First-principles data

LDA predicts that fergusonite SmNbO$_4$ has a volume of the unit cell of 295.7 Å³ and a number of atoms in the cell of 24.
MACE-MPA-0 (machine-learned potential) predicts that hexagonal delafossite CuScO$_2$ has a unit cell volume (8 atoms) of 104.5 Å³ and a volume per atom of 13.06 Å³.
r²SCAN+rVV10 predicts that FeCu4S4 in I-42m has a conventional cell volume (Z = 2) of 295.4 Å³.
PBE predicts that Ga$_5$AlAs$_6$ in Cm has a unit cell volume of 573.9 Å³ and a number of atoms in the cell of 24.